DFT results

Compound	Space group	Method	Result
HfO6Sr2Ti	No. 25	PET-MAD-S 1.6 (machine-learned potential)	volume of the conventional unit cell 130.9 Å³; number of formula units Z 1; volume per atom 13.09 Å³
C2Hf3In2	No. 164	DFT-PBEsol	volume of the conventional unit cell (7 atoms) 119.4 Å³